DFT results

Within r2SCAN, YPd8Pt4 in I4/mmm is found to have a volume of 16.5 Å³ per atom.

InPuF6 in Fm-3m was studied in r2SCAN+U, where its volume equals 20.9 Å³ per atom.

AgBiPdF6 in P42nm was studied in r2SCAN, where its volume equals 16.5 Å³ per atom.

Within r2SCAN+rVV10, Sr3SbAs in P21/c is found to have a volume of 35.1 Å³ per atom.

Within HSE06, Pt4Pb in I4/m is found to have a volume of 16.6 Å³ per atom.

wurtzite MgSe was studied in r2SCAN, where its volume equals 26.3 Å³ per atom.

Within r2SCAN+rVV10, AlTe in P-6m2 is found to have a volume of 31.3 Å³ per atom.

SrAg2PbBr6 in R-3 was studied in r2SCAN+rVV10, where its volume equals 31.9 Å³ per atom.